Ca$_{2}$PtSi$_{3}$ in P6/mmm, No. 191 / DFT-r2SCAN / Drude plasma frequency 3.18 eV / √⟨v_F²⟩ 5.46 ×10⁵ m/s / product of electrical resistivity ρ and carrier mean free path λ 27.9 ×10⁻¹⁶ Ω m² / smallest intraband plasma frequency 2.86 eV / largest principal value of ω$_{p}$ 3.74 eV / best-axis ρλ 18.8 ×10⁻¹⁶ Ω m²